Simulation summary

Ti4Ga5Sn in P4/m
functional: DFT-r2SCAN
unscreened free-carrier plasma energy ħω_p: 3.07 eV
smallest principal Drude plasma energy ħω_p: 2.60 eV
lowest bulk plasmon energy: 16.03 eV
solar absorptance α$_{s}$ (opaque): 45 %
T$_{vis}$ of a 10 nm film: 23 %
width of the hyperbolic region: 0.00 eV

Ag$_{2}$LaSn in Fm$\bar{3}$m
functional: DFT-r2SCAN
unscreened free-carrier plasma energy ħω_p: 5.29 eV
lowest bulk plasmon energy: 12.12 eV
quasi-static Q$_{LSPR}$ (−ε$_{1}$/ε$_{2}$) at 633 nm: 0.42
solar absorptance α$_{s}$ (opaque): 41 %
T$_{vis}$ of a 10 nm film: 31 %
mean ε2 over 800–2500 nm (interband only, no Drude term): 21

AlCa$_{2}$Ni$_{7}$P$_{3}$ in I$\bar{4}$m2
functional: DFT-r2SCAN
unscreened free-carrier plasma energy ħω_p: 3.51 eV
smallest principal Drude plasma energy ħω_p: 1.09 eV
lowest bulk plasmon energy: 17.12 eV
quasi-static Q$_{LSPR}$ (−ε$_{1}$/ε$_{2}$) at 633 nm: 0.31
solar absorptance α$_{s}$ (opaque): 43 %
T$_{vis}$ of a 10 nm film: 31 %

Se$_{2}$SnZr in R$\bar{3}$m
functional: r2SCAN+rVV10
unscreened free-carrier plasma energy ħω_p: 4.90 eV
smallest principal Drude plasma energy ħω_p: 3.80 eV
lowest bulk plasmon energy: 17.80 eV
solar absorptance α$_{s}$ (opaque): 48 %
width of the hyperbolic region: 0.00 eV

Zn$_{12}$Zr in I4/mmm
functional: DFT-r2SCAN
unscreened free-carrier plasma energy ħω_p: 5.30 eV
smallest principal Drude plasma energy ħω_p: 4.88 eV
lowest bulk plasmon energy: 13.01 eV
solar absorptance α$_{s}$ (opaque): 38 %
T$_{vis}$ of a 10 nm film: 13 %
width of the hyperbolic region: 0.00 eV

MgRh$_{3}$Sc$_{4}$ in P4/mmm
functional: DFT-r2SCAN
unscreened free-carrier plasma energy ħω_p: 3.88 eV
smallest principal Drude plasma energy ħω_p: 3.77 eV
lowest bulk plasmon energy: 12.88 eV
quasi-static Q$_{LSPR}$ (−ε$_{1}$/ε$_{2}$) at 633 nm: 0.13
solar absorptance α$_{s}$ (opaque): 45 %
T$_{vis}$ of a 10 nm film: 45 %

Hg$_{2}$InLi$_{2}$ in P4/mbm
functional: DFT-r2SCAN
unscreened free-carrier plasma energy ħω_p: 6.53 eV
lowest bulk plasmon energy: 9.95 eV
quasi-static Q$_{LSPR}$ (−ε$_{1}$/ε$_{2}$) at 633 nm: 1.7
solar absorptance α$_{s}$ (opaque): 19 %
T$_{vis}$ of a 10 nm film: 27 %
width of the hyperbolic region: 0.00 eV

AuPdRhZr in Pmmm
functional: DFT-r2SCAN
unscreened free-carrier plasma energy ħω_p: 2.63 eV
smallest principal Drude plasma energy ħω_p: 2.53 eV
lowest bulk plasmon energy: 12.24 eV
solar absorptance α$_{s}$ (opaque): 42 %
T$_{vis}$ of a 10 nm film: 8 %
width of the hyperbolic region: 0.00 eV

Au$_{5}$Sc$_{4}$Sr in P4/mmm
functional: DFT-r2SCAN
unscreened free-carrier plasma energy ħω_p: 4.44 eV
smallest principal Drude plasma energy ħω_p: 2.53 eV
lowest bulk plasmon energy: 11.74 eV
quasi-static Q$_{LSPR}$ (−ε$_{1}$/ε$_{2}$) at 633 nm: 0.43
solar absorptance α$_{s}$ (opaque): 40 %
T$_{vis}$ of a 10 nm film: 53 %

YPdIn in P-62m
functional: DFT-r2SCAN
unscreened free-carrier plasma energy ħω_p: 3.81 eV
smallest principal Drude plasma energy ħω_p: 2.98 eV
solar absorptance α$_{s}$ (opaque): 45 %
T$_{vis}$ of a 10 nm film: 26 %
mean ε2 over 800–2500 nm (interband only, no Drude term): 27

Ca$_{2}$NiZn in P2$_{1}$/m
functional: DFT-r2SCAN
unscreened free-carrier plasma energy ħω_p: 4.31 eV
smallest principal Drude plasma energy ħω_p: 3.11 eV
lowest bulk plasmon energy: 5.73 eV
quasi-static Q$_{LSPR}$ (−ε$_{1}$/ε$_{2}$) at 633 nm: 0.40
solar absorptance α$_{s}$ (opaque): 37 %
T$_{vis}$ of a 10 nm film: 34 %

BaZn11 in I41/amd
functional: DFT-r2SCAN
unscreened free-carrier plasma energy ħω_p: 3.96 eV
smallest principal Drude plasma energy ħω_p: 3.64 eV
lowest bulk plasmon energy: 11.44 eV
quasi-static Q$_{LSPR}$ (−ε$_{1}$/ε$_{2}$) at 633 nm: 0.51
solar absorptance α$_{s}$ (opaque): 29 %
T$_{vis}$ of a 10 nm film: 11 %

CaZrB4 in P6/mmm
functional: DFT-r2SCAN
unscreened free-carrier plasma energy ħω_p: 4.31 eV
smallest principal Drude plasma energy ħω_p: 3.70 eV
lowest bulk plasmon energy: 18.70 eV
threshold photon energy ħω_ib for interband absorption: 0.31 eV
solar absorptance α$_{s}$ (opaque): 56 %
T$_{vis}$ of a 10 nm film: 36 %

Al$_{5}$LaMg$_{7}$ in Imm2
functional: DFT-r2SCAN
unscreened free-carrier plasma energy ħω_p: 4.82 eV
smallest principal Drude plasma energy ħω_p: 4.01 eV
lowest bulk plasmon energy: 12.66 eV
quasi-static Q$_{LSPR}$ (−ε$_{1}$/ε$_{2}$) at 633 nm: 0.98
solar absorptance α$_{s}$ (opaque): 23 %
T$_{vis}$ of a 10 nm film: 17 %

Al$_{3}$CrRu$_{4}$ in I4/mmm
functional: DFT-r2SCAN
unscreened free-carrier plasma energy ħω_p: 3.68 eV
smallest principal Drude plasma energy ħω_p: 2.91 eV
lowest bulk plasmon energy: 21.49 eV
solar absorptance α$_{s}$ (opaque): 40 %
T$_{vis}$ of a 10 nm film: 13 %
width of the hyperbolic region: 0.00 eV

Al$_{3}$BaIr in Pm$\bar{3}$m
functional: DFT-r2SCAN
unscreened free-carrier plasma energy ħω_p: 2.59 eV
lowest bulk plasmon energy: 12.39 eV
solar absorptance α$_{s}$ (opaque): 57 %
T$_{vis}$ of a 10 nm film: 27 %
mean ε2 over 800–2500 nm (interband only, no Drude term): 13